[optB88-vdW] L10 CoPd: volume per atom = 13.2 Å³/atom
[WC] G-phase MnAl12, Tl incorporated on the Al sublattice (Tl_Al), 8.33% Tl: density of states within about 0.4 eV of the Fermi energy = 0.326 states/eV per atom
[r2SCAN] Y2Pd3AgAl4 (P-4m2): G = 16.1 GPa, tensile modulus = 46.1 GPa, ν = 0.43, density = 6.32 g/cm^3, bulk modulus B = 109 GPa, universal elastic anisotropy index = 12
[HSE06] K2AgVSe4 (Fddd): calculated lowest direct band-gap energy E_dir = 2.047 eV
[SevenNet-l3i5 (machine-learned potential)] InGa3P2Sb2 (Pm), -3% uniaxial strain along [100]: lowest zone-center optical phonon frequency (negative if imaginary) = 37.87 cm-1
[optB88-vdW] Sn3Ge3S2Se2Te2 (Cm) (remark: doubtful: the cell and its end members may not have kept one structure): ΔH_mix relative to Ge3SSeTe (Cm) and Sn3SSeTe (Cm) = 14.70 meV per atom
[r2SCAN] ordered Zr2Sn0.5Si0.5 (P4/mcc), 119Sn Mössbauer effect: Sn Mössbauer isomer shift with respect to CaSnO3 or SnO2 = 1.74 mm/s, electric quadrupole splitting at the tin nucleus = -1.43 mm/s, principal component of the electric field gradient at the tin site = 17.3 ×10²¹ V/m², asymmetry parameter of the electric field gradient at Sn = 0.00
[r2SCAN] ordered Hf0.5Zr0.5O2 (Pc), Ga incorporated on the Hf sublattice next to Sc incorporated on the Hf sublattice (Ga_Hf–Sc_Hf), an ordered alloy (remark: the host may rearrange around Ga_Hf–Sc_Hf(+1); a lower state of Ga_Hf–Sc_Hf(+1) may be missing; the host may rearrange around Ga_Hf–Sc_Hf(0)): charge-state transition level (+1/0) referenced to the VBM = 0.06 eV
[r2SCAN] Li2SrPbO4 (I-42m): electron band mass = 0.59 m₀
[r2SCAN] Nb5Ru6In (P2/m): N_4d(EF) of Nb in states/(eV·Nb atom) = 0.89, N_4d(EF) of Ru in states/(eV·Ru atom) = 0.72, N_5s(EF) of In in states/(eV·In atom) = 0.027, N_5p(EF) of In in states/(eV·In atom) = 0.25
[RPA+ on HSE06's orbitals] Al2O3, F migration by the interstitial mechanism, corundum, charge -1 (remark: this method missed its lab check): energy barrier for migration in three dimensions = 2.45 eV
[rev-vdW-DF2] Cu2In4SbPSe4 (C222): volume per atom = 26.8 Å³/atom
[r2SCAN] Cs2CrUO6(IO3)2 (P21/c): hull distance = 0.0 meV per atom, crystal binding energy relative to isolated atoms = 4.32 eV/atom, density = 4.88 g/cm^3, energy of formation including the spin-orbit interaction = -1.716 eV/atom
[HSE06+BSE] CsPS3 (Immm): EB of the lowest-lying direct exciton = 1.553 eV
[r2SCAN] Sr2WN3 (P-1), at 600 K: lattice thermal conductivity = 1.8 W/m·K, lattice thermal conductivity without isotope scattering = 1.8 W/m·K, lattice thermal conductivity at a crystallite size of 100 nm = 1.5 W/m·K, thermal diffusivity of the lattice = 0.81 mm²/s, constant-volume heat capacity = 2.24 MJ/(m³ K), specific-heat-weighted anharmonic phonon linewidth in percent of frequency = 5.1
[HSE06] C14H12ClN3OS (P-1): calculated E_gap = 3.34 eV
[HSE06] CeSnO4 (R-3m), 1 + 1 superlattice: shear modulus (VRH average) = 65.82 GPa, E_Hill = 179.2 GPa, ν (Hill average) = 0.362, polycrystalline longitudinal elastic wave velocity vl = 6.380 km s⁻¹, shear sound speed (polycrystalline) = 2.971 km s⁻¹, elastic Debye temperature θD = 435.3 K
[r2SCAN] Y9In3O2 (P-3m1): volume per atom = 24.0 Å³/atom
[GLLB-SC] Mg4Zn4S7Se (P3m1): harmonic mean of the directional hole effective masses = 0.758 m₀
[r2SCAN] Au3InBi (P21/m): avg. Bader charge (Au) = -0.48 e, avg. Bader charge (In) = 0.78 e, avg. Bader charge (Bi) = 0.66 e
[r2SCAN+D3(BJ)] ZrTi2Sn2Se10 (C2/m), free-standing 2D crystal, 1 layer: cleavage energy = 0.33 J m⁻²
[r2SCAN+rVV10] amorphous Si0.75Ba0.15Al0.1O1.4N0.267 (remark: a learned potential made the glass; the cells have voids): Cahill-Watson-Pohl minimum thermal conductivity at room temperature = 1.0 W/m·K, high-temperature amorphous limit of thermal conductivity (Cahill–Pohl) = 1.2 W/m·K, longitudinal acoustic velocity = 5.72 km s⁻¹, transverse sound speed cT = 3.35 km s⁻¹
[r2SCAN] NaSH (P21/m) (remark: without LO-TO splitting): ω_max(Γ) = 2635 cm-1
[vdW-DF2] L12 TiIr3 (Pm-3m), W incorporated on the Ir sublattice (W_Ir), 1 in 24 (remark: doubtful: it includes the strain energy of another functional's geometry): energy of substitution = 0.73 eV
[r2SCAN] (110)-oriented Mn2FeSi surface (F-43m): work function Φ = 4.74 eV
[HSE06 + spin-orbit coupling] gold monosulfide (C2/m): intrinsic S(600 K) along the σ_max axis = -274 uV/K, intrinsic S(900 K) along the σ_max axis = -219 uV/K, intrinsic thermopower along the second most conductive direction at 600 K = -520 uV/K, intrinsic thermopower along the second most conductive direction at 900 K = -361 uV/K, intrinsic Seebeck coefficient along the least conductive principal axis at 600 K = 315 uV/K, intrinsic Seebeck coefficient along the least conductive principal axis at 900 K = 238 uV/K
[PBEsol] Co2Pt3 (C2/m): E_form = -0.05 eV/atom
[r2SCAN+D3(BJ)] TlGaSSe (P3m1), +2.25% uniaxial strain along [1-100]: volume per atom = 25.9 Å³/atom
[HSE06] 4H-silicon carbide, B incorporated on the C sublattice next to Sc incorporated on the Si sublattice (B_C–Sc_Si) (remark: B_C–Sc_Si(+3) can rearrange into a lower defect; B_C–Sc_Si(+3) has rearranged away from the named sites; B_C–Sc_Si can rearrange into a lower defect): E_bind (isolated defects minus complex) for p-type limit, EF = Ev = 1.92 eV
[r2SCAN] Ba3In4Al2 (C2/m): mean Bader atomic volume of barium = 31.7 Å³, mean Bader atomic volume of indium = 40.6 Å³, mean Bader atomic volume of aluminum = 27.0 Å³
[r2SCAN+rVV10] Na2PdF5 (C2/c): average surface energy of the equilibrium crystal shape = 0.44 J m⁻², area fraction of the dominant facet family in the Wulff shape = 38 %, Wulff shape flatness = 1.22, elongation of the equilibrium morphology = 1.14, degree of sphericity of the equilibrium crystal habit = 0.874, energy of formation of a 5 nm nanocrystal = -2.248 eV/atom
[r2SCAN+SOC] (110)-oriented Ta3Nb4 surface (I4/mmm), 11.6 Å film (remark: doubtful: it includes the strain energy of another functional's geometry): surface energy per unit area = 2.37 J m⁻²